Computed values

We ran r²SCAN on PtRhMo$_{2}$ [Pmm2] and found that its ω$_{p}$ (E ∥ a) is 7.0 eV, its plasma frequency along the b axis is 6.0 eV and its c-axis plasma frequency is 4.8 eV.

When Sn$_{2}$Pd$_{4}$YLa [P-6m2] is calculated with PBEsol+SOC, the ω$_{p}$ (E ∥ a) is 5.2 eV and the c-axis plasma frequency is 3.2 eV.

We ran PBEsol+SOC on SnZnY [P6$_{3}$/mmc] and found that its unscreened plasma frequency is 2.6 eV, its RMS Fermi speed is 0.58 ×10⁶ m/s, its electron–phonon coupling-weighted log-average phonon energy ħω_log is 14 meV, its Allen–Dynes root-mean-square phonon frequency ω$_{2}$ is 17 meV, its λ⟨ω²⟩ is 35 meV² and its λ-weighted median phonon energy is 16 meV.

When PtLa [Cmcm] is calculated with r²SCAN, the unscreened plasma frequency is 5.3 eV, the RMS Fermi speed is 0.62 ×10⁶ m/s, the spin-summed Fermi-level DOS is 0.72 per eV per atom, the λ is 0.45, the transport electron-phonon coupling constant is 0.43 and the phonon energy at 50% of the integrated transport EPC strength λ$_{tr}$ is 9.0 meV.

When PdHf$_{2}$Sb$_{3}$ [P-4m2] is calculated with r²SCAN, the unscreened plasma frequency is 4.0 eV, the RMS Fermi speed is 0.54 ×10⁶ m/s, the electron–phonon coupling-weighted log-average phonon energy ħω_log is 11 meV, the Allen–Dynes root-mean-square phonon frequency ω$_{2}$ is 13 meV, the λ⟨ω²⟩ is 93 meV² and the λ-weighted median phonon energy is 11 meV.

When PrTl [Pm-3m] is calculated with r²SCAN, the unscreened plasma frequency is 3.5 eV, the RMS Fermi speed is 0.46 ×10⁶ m/s, the electron–phonon coupling-weighted log-average phonon energy ħω_log is 5.6 meV, the Allen–Dynes root-mean-square phonon frequency ω$_{2}$ is 8.1 meV, the λ⟨ω²⟩ is 18 meV² and the λ-weighted median phonon energy is 5.9 meV.

When Nb3P [P42/n] is calculated with GGA-PBEsol, the ω$_{p}$ (E ∥ a) is 2.1 eV and the c-axis plasma frequency is 1.9 eV.

We ran r²SCAN on Ni$_{4}$Sc$_{3}$Si$_{4}$ [Immm] and found that its unscreened plasma frequency is 2.8 eV, its RMS Fermi speed is 0.32 ×10⁶ m/s, its electron–phonon coupling-weighted log-average phonon energy ħω_log is 25 meV, its Allen–Dynes root-mean-square phonon frequency ω$_{2}$ is 29 meV, its λ⟨ω²⟩ is 220 meV² and its λ-weighted median phonon energy is 23 meV.